ordered Hf0.75Ti0.25RhBi (P-43m, No. 215) by EV93 => birefringence (extraordinary less ordinary index) 0.000
As2O3 (P31c, No. 159), P = 10 GPa by DFT-PBEsol (remark: doubtful: two programs disagree under PBEsol) => birefringence (extraordinary less ordinary index) 0.157; vs expt.: As2O3 (claudetite, P21/c) at ambient pressure: size of the birefringence 0.14 (greatest minus least index)